{"compound": "Sc6Fe2Zn", "space_group": "Immm", "method": "r2SCAN", "atomic volume [Å³/atom]": 20.1}
{"compound": "trigonal Na2Tl7", "space_group": "P-31m, #162", "method": "r2SCAN", "heat of formation [eV atom⁻¹]": -0.07}